Computed values

Calculations on Pd6Ge2Si (P-62m) with HSE06 yield a calculated E_gap of 0.0 eV.